Computed values

Calculations on MnInAlS4 (space group I-4) with r2SCAN yield a main component V_zz of the EFG tensor at Mn of 2.12 ×10²¹ V/m², a Mn quadrupolar asymmetry parameter η_Q of 0.00, an absolute value of eQV_zz/h at the manganese nucleus of 16.9 MHz, a highest-frequency Mn NQR line of 5.07 MHz, a main component V_zz of the EFG tensor at In of -2.05 ×10²¹ V/m² and an In quadrupolar asymmetry parameter η_Q of 0.01.